At the r²SCAN level, monoclinic LaAuGa4 (No. 11) shows a bulk modulus of 77 GPa.
According to r²SCAN, monoclinic AgPdMoO5 (No. 15) has a volume of 15 Å³/atom.
According to r²SCAN, a Mo2N contact on AlN (000-1) has an interface energy of 1.77 J/m².
At the r²SCAN level, rhombohedral YMgSe2 (No. 160) shows a magnetisation of 0.13 T and a spin polarisation at Fermi level of -57 %.
According to HSE, tetragonal Cs4Pb3F10 (No. 139) has a computed least direct gap of 4.09 eV.
According to r2SCAN+SOC, double perovskite Ba2GdNbO6 (No. 87) has a spin magnetisation of 0.53 T.
According to r2SCAN with HSE06 band edges, a N antisite on the Si site (N_Si) in sinoite (Si2ON2) has a zero phonon line (hole capture at charge -1) of 3.36 eV, a relaxation energy (hole capture at charge -1) of 1.71 eV, a mean phonon energy (hole capture at charge -1) of 52 meV, a classical barrier to nonradiative capture (hole capture at charge -1) of 0.40 eV, an emission peak if radiative (hole capture at charge -1) of 1.65 eV and an emission width at 300 K (hole capture at charge -1) of 0.80 eV.
At the DFT-LDA level, tetragonal AuInSn (No. 131) shows a density of states within about 0.2 eV of the Fermi level of 0.333 states/eV per atom and an energy relative to the F-43m structure of -0.94 meV/atom.
At the r2SCAN+U level, Cs2CeCu3F12 (R-3m) shows a mean Bader charge (Cs) of 0.95 e, a mean Bader charge (Ce) of 2.61 e, a mean Bader charge (Cu) of 1.46 e and a mean Bader charge (F) of -0.74 e.
According to Boltzmann equation in r2SCAN, Na2Zn2O3 (P21/c) has a share of the lattice thermal conductivity that is tunnelling between modes at 300 K by the Boltzmann equation in r2SCAN of 25.10 %, a ratio of the best direction's lattice thermal conductivity to the worst's at 300 K by the Boltzmann equation in r2SCAN of 1.38, a lattice thermal conductivity in its worst direction at 300 K by the Boltzmann equation in r2SCAN of 1.88 W/(m K), a mean width of the phonons, as a share of their frequency, in r2SCAN at 300 K of 5.6 % and a mean lattice thermal conductivity in r2SCAN at 300 K of 2.15 W/(m K).
According to r2SCAN+U, monoclinic GaV2O5 (No. 15) has a bulk modulus of 155 GPa.
At the r²SCAN level, L11 NiCu (R-3m) shows an interband ε2 (0.5 eV) of 78, an interband ε2 (0.75 eV) of 51, an interband ε2 (1 eV) of 33, an interband ε2 (1.25 eV) of 28, an interband ε2 (1.5 eV) of 25 and an interband ε2 (2 eV) of 19.
At the r²SCAN level, Zr8Pd3In (P4/mmm) shows an electrons per atom (filled shells, In 5p) of 2.3 and a band centre from the Fermi level (filled shells, In 5p) of -2.70 eV.
According to r2SCAN+rVV10 with HSE06 band edges, Hf on the Ge site (Hf_Ge) in triclinic Ge4Se3S (No. 2) (site 2i at 0.24 0.62 0.62, in the growth that favours it most) (remark: further charges may be stable) has a formation energy with Fermi level in mid gap of 2.93 eV.
According to r²SCAN, rhombohedral CsYSTe (No. 160) has a lowest optical phonon at the zone centre (negative if imaginary) of 55.02 cm⁻¹, a mean electronic relative permittivity of 5.377, a long-wavelength refractive index (mean over directions) of 2.319 and a birefringence (extraordinary less ordinary index) of -0.252.
At the r²SCAN level, orthorhombic La2Ni3Ge5 (No. 72) shows a states at the Fermi level of 0.35 per eV per atom.
According to TPSSh, tetragonal LiNbO3 (No. 99) has a computed smallest direct gap of 3.683 eV. As measured, LiNbO3 (R3c) has a smallest direct gap of 3.8 eV (single crystal, optical absorption).
At the SevenNet-l3i5 (machine-learned potential) level, hexagonal Sc2Si (No. 194) (remark: without LO-TO splitting) shows a top optical phonon of 315 cm-1.
According to r²SCAN, tetragonal Bi2IrO6 (No. 136) has a volume of 14 Å³/atom.
According to r2SCAN+rVV10, trigonal Cr3Se4 (No. 164) has a resistivity times mean free path along worst axis of 104 ×10⁻¹⁶ Ω m² and a spin polarisation of current of 100 %.
According to r2SCAN+rVV10 with HSE06 band edges, a vacancy on the Se sublattice (V_Se) in trigonal InSiSe3 (No. 162) has an emission width at 300 K (electron capture at charge +1) of 0.41 eV.
According to r2SCAN+U shifted to the HSE06 gap, monoclinic CsWF6 (No. 15) has a computed onset above band gap of 3.92 eV, an onset of direct absorption at 10 per μm of 6.36 eV, a direct absorption at 589 nm of 0.00 per μm and an efficiency of an ideal solar cell 0.5 μm thick by direct absorption of 0.7 %.
According to r2SCAN+rVV10 with HSE06 band edges, a R-3 CaPtF6 (01-12)/Fm-3m Mg2Ge (110) junction has a valence offset (film less substrate) of -3.54 eV and a conduction offset (film less substrate) of 0.68 eV.
At the r²SCAN level, orthorhombic La3Au9In2 (No. 71) shows an interband ε2 (0.5 eV) of 90, an interband ε2 (0.75 eV) of 62, an interband ε2 (1 eV) of 47, an interband ε2 (1.25 eV) of 35, an interband ε2 (1.5 eV) of 24 and an interband ε2 (2 eV) of 15.